Computed values

At the DFT-HSE06 level, monoclinic ScTeCl (space group No. 12) shows a calculated minimum direct band gap of 1.90 eV. According to r2SCAN+U+rVV10, W2Br3Cl3 (space group Pmma) has a calculated minimum direct band gap of 3.51 eV. At the r2SCANh level, orthorhombic Ca2Mg2TiSiO8 (space group No. 31) shows a calculated minimum direct band gap of 6.18 eV, a mass density of 3.14 g/cm^3 and a decomposition energy (negative if stable) of 44 meV/atom. At the DFT-HSE06 level, monoclinic CsCu3Te2 (space group No. 12) shows a calculated minimum direct band gap of 1.17 eV. According to DFT-r2SCAN, Ca3Mg2N2F4 (space group Immm) (no spin) has a calculated minimum direct band gap of 2.03 eV. At the r2SCAN+U level, monoclinic CoP2O7 (space group No. 4) shows a calculated minimum direct band gap of 1.32 eV. At the HSEsol level, MgBe5N4 (space group R3m) shows a calculated minimum direct band gap of 4.94 eV, a mass density of 2.94 g/cm^3 and a decomposition energy (negative if stable) of 66 meV/atom. At the r2SCAN+rVV10 level, trigonal Tl2PbTe2 (space group No. 164) shows a calculated minimum direct band gap of 0.92 eV. According to DFT-HSE06, orthorhombic Sr3GeNb2O10 (space group No. 63) has a calculated minimum direct band gap of 3.07 eV. According to HSE06+D3, AsTeCl (space group P63mc) has a calculated minimum direct band gap of 1.55 eV and a mass density of 5.20 g/cm^3. According to DFT-HSE06, monoclinic Ag3TeI (space group No. 9) has a calculated minimum direct band gap of 1.36 eV. According to r2SCAN+rVV10, tetragonal Ba2TeF2 (space group No. 139) has a calculated minimum direct band gap of 2.69 eV. According to DFT-r2SCAN, triclinic BaCu2Cd(CN)6 (space group No. 1) has a calculated minimum direct band gap of 2.78 eV. At the DFT-HSE06 level, cubic caesium lead bromide shows a calculated minimum direct band gap of 2.13 eV. According to DFT-HSE06, orthorhombic CaGeP2 (space group No. 33) has a calculated minimum direct band gap of 2.16 eV. According to HSEsol, tetragonal CsLiMg2Bi2 (space group No. 129) has a calculated minimum direct band gap of 1.26 eV and a mass density of 5.39 g/cm^3.